Simulation summary

compound & symmetry & system & method & result \\
\hline
tetragonal Mg$_5$CuIn$_4$ intermetallic & P4/mmm, #123 & - & r2SCAN & DOS at the Fermi level 0.37 per eV per atom \\
ScAl2N3 & I-4m2 & at 10 GPa & PET-OMAD-S (machine-learned potential) & lowest optical phonon frequency at Γ (imaginary shown as negative) 205.5 1/cm; directionally averaged lattice thermal conductivity κ$_L$ at 300 K 109.0 W m-1 K-1; κ$_L$ (⊥ c, 300 K) 136.1 W m-1 K-1; directionally averaged lattice thermal conductivity at 300 K without isotope scattering 109.2 W m-1 K-1 \\
triclinic Mn$_3$(PO$_4$)$_2$ & P-1, #2 & - & HSE06 & calculated energy gap 4.61 eV \\
Ba2La(CO3)3F & P21/m & - & GW (G0W0 from r2SCAN) & quasiparticle residue at the top of the valence band 0.79; renormalisation factor Z at the conduction-band minimum 0.84 \\
triclinic Li$_2$Cu$_6$Ti$_3$GeO$_{12}$ & P-1, #2 & - & r2SCAN+U & static dielectric constant 16.3 \\
Nb4W3Rh & Pmmm & - & r2SCAN & DOS at the Fermi level 0.63 per eV per atom \\
Pb3CdTe4 & R-3m & - & GFN1-xTB (tight binding) & atomic volume 29.8 A^3/atom \\
La6PdGa2 & P-62m & - & r2SCAN & real permittivity ε′ at 633 nm -7.8; imaginary part of the dielectric constant at a wavelength of 633 nm 20 \\
MgTiN2 & Pnma & - & r2SCAN & Froehlich coupling parameter of the electron polaron 1.52; stabilisation energy of the electron polaron 107 meV; polaron mass for electrons 1.1 m0; hole–LO-phonon Fröhlich coupling α$_h$ 1.06; polaron binding energy E$_p$ (holes) 74 meV; polaron mass for holes 0.51 m0 \\
CuSnBiTe & R3m & - & vdW-DF-cx & DOS near E$_F$ (about ±0.2 eV) 0.147 states/eV per atom \\
calcite-type InBO3 & R-3c & (10-14) surface, ending in O over InBO, from the bulk band edges & r2SCAN & surface ionization potential 7.66 eV \\
hexagonal sodium osmium oxide (Na$_2$OsO$_4$) & P-62m, #189 & - & r2SCAN & electron occupation of the 5d subshell per osmium atom 5.1; Os 5d-band center vs. VBM (occupied states) -5.11 eV; electron occupation of the 2p subshell per oxygen atom 4.9; O 2p-band center vs. VBM (occupied states) -4.03 eV \\
Y2HfO5 & Cmcm & - & r2SCAN & E$_{form}$ -3.84 eV/atom \\
orthorhombic nickel platinum germanide (NiPtGe$_2$) & Pmc2$_1$, #26 & - & r2SCAN & interband part of Im ε(ω) at a photon energy of 3 eV 16; interband part of Im ε(ω) at a photon energy of 5 eV 11 \\
zinc-blende GaSb & F-43m & Si on Sb's site next to Zn on Ga's site & r2SCAN & E$_b$ (positive if bound) for Si$_{\mathrm{Sb}}$′ + Zn$_{\mathrm{Ga}}$′ ⇌ (Si$_{\mathrm{Sb}}$-Zn$_{\mathrm{Ga}}$)′′ -0.41 eV \\
tetragonal yttrium nickel aluminum germanide (Y$_2$NiAl$_4$Ge$_2$) & I4/mmm, #139 & - & WC & calculated energy gap 0.00 eV \\